Computed values

## lanthanum scandate/PbSn0.25Hf0.75O3 heterostructure (substrate: PbSn0.25Hf0.75O3(001))
a dielectric-dependent hybrid with spin–orbit coupling results
remark: this method failed a lab check: barrier for electrons
conduction band step from LaScO3 to PbSn0.25Hf0.75O3: -1.850 eV

## Al0.375In0.625As/indium phosphide heterostructure (substrate: In0.4375Ga0.5625As(001))
HSE06 with spin–orbit coupling results
conduction band step from Al0.375In0.625As to InP: -0.057 eV
valence band step from InP to Al0.375In0.625As: 0.290 eV
calculated bandgap of Al0.375In0.625As: 1.163 eV
calculated bandgap of InP: 1.396 eV

## indium arsenide/In0.75Ga0.25As0.875Sb0.125 heterostructure (substrate: InAs(001))
HSE06 with spin–orbit coupling results
conduction band step from InAs to In0.75Ga0.25As0.875Sb0.125: 0.0316 eV
valence band step from In0.75Ga0.25As0.875Sb0.125 to InAs: -0.171 eV
calculated bandgap of InAs: 0.300 eV
calculated bandgap of In0.75Ga0.25As0.875Sb0.125: 0.160 eV

## germanium/ZnTe0.25S0.75 heterostructure (substrate: GaAs(110))
HSE06 with spin–orbit coupling results
remark: this method failed a lab check: barrier for electrons
conduction band step from Ge to ZnTe0.25S0.75: 0.041 eV

## InP0.3125As0.6875/indium arsenide heterostructure (substrate: InAs(110))
HSE06 with spin–orbit coupling results
conduction band step from InP0.3125As0.6875 to InAs: -0.091 eV
valence band step from InAs to InP0.3125As0.6875: -0.085 eV
calculated bandgap of InP0.3125As0.6875: 0.475 eV
calculated bandgap of InAs: 0.300 eV

## Ga0.75Al0.25Sb/Cd0.375Mg0.625S0.0625Se0.6875Te0.25 heterostructure (substrate: GaSb(110))
HSE06 with spin–orbit coupling results
remark: this method failed a lab check: barrier for electrons
conduction band step from Ga0.75Al0.25Sb to Cd0.375Mg0.625S0.0625Se0.6875Te0.25: -0.330 eV

## gallium arsenide/Al0.125Ga0.875As0.8125P0.1875 heterostructure (substrate: GaAs(001))
HSE06 with spin–orbit coupling results
conduction band step from GaAs to Al0.125Ga0.875As0.8125P0.1875: 0.161 eV
valence band step from Al0.125Ga0.875As0.8125P0.1875 to GaAs: 0.131 eV
calculated bandgap of GaAs: 1.304 eV
calculated bandgap of Al0.125Ga0.875As0.8125P0.1875: 1.596 eV

## Al0.9375In0.0625N/gallium nitride heterostructure (substrate: Al0.9375In0.0625N(0001))
HSE06 with spin–orbit coupling results
conduction band step from Al0.9375In0.0625N to GaN: -0.965 eV
calculated bandgap of Al0.9375In0.0625N: 4.946 eV
calculated bandgap of GaN: 3.301 eV

## In0.4375Al0.5625As/GaAs0.3125Sb0.6875 on InP(001)
HSE06 with spin–orbit coupling results
conduction band step from In0.4375Al0.5625As to GaAs0.3125Sb0.6875: 0.013 eV
valence band step from GaAs0.3125Sb0.6875 to In0.4375Al0.5625As: -0.889 eV
calculated bandgap of In0.4375Al0.5625As: 1.528 eV
calculated bandgap of GaAs0.3125Sb0.6875: 0.652 eV

## InP0.5625Sb0.4375/InAs on InAs(110)
HSE06 with spin–orbit coupling results
conduction band step from InP0.5625Sb0.4375 to InAs: -0.494 eV
valence band step from InAs to InP0.5625Sb0.4375: 0.253 eV
calculated bandgap of InP0.5625Sb0.4375: 0.540 eV
calculated bandgap of InAs: 0.300 eV

## In0.375Al0.625P0.1875Sb0.8125/Ga0.4375Al0.5625Sb heterostructure (substrate: GaSb(001))
HSE06 with spin–orbit coupling results
conduction band step from In0.375Al0.625P0.1875Sb0.8125 to Ga0.4375Al0.5625Sb: 0.010 eV
valence band step from Ga0.4375Al0.5625Sb to In0.375Al0.625P0.1875Sb0.8125: -0.105 eV
calculated bandgap of In0.375Al0.625P0.1875Sb0.8125: 1.327 eV
calculated bandgap of Ga0.4375Al0.5625Sb: 1.232 eV

## GaSb0.5As0.5/Al0.0625Ga0.9375As0.625Sb0.375 heterostructure (substrate: InP(001))
HSE06 with spin–orbit coupling results
conduction band step from GaSb0.5As0.5 to Al0.0625Ga0.9375As0.625Sb0.375: -0.060 eV
valence band step from Al0.0625Ga0.9375As0.625Sb0.375 to GaSb0.5As0.5: 0.041 eV
calculated bandgap of GaSb0.5As0.5: 0.741 eV
calculated bandgap of Al0.0625Ga0.9375As0.625Sb0.375: 0.722 eV